crystal  space group  method  result
IrTlS2  P6_3/mmc  PET-OMat-S (machine-learned potential)  unit cell volume (Z = 2) 168.7 Å³
AuPt2Mg3  P4/mmm  PET-OMat-S (machine-learned potential)  unit cell volume (6 atoms) 99.16 Å³; volume per atom 16.53 Å³
GeSc4Te7  P-3m1  PBE+D2  unit cell volume (Z = 1) 345.5 Å³
GaSiP  Cm  hybrid DFT (HSE06)  unit cell volume (12 atoms) 243.7 Å³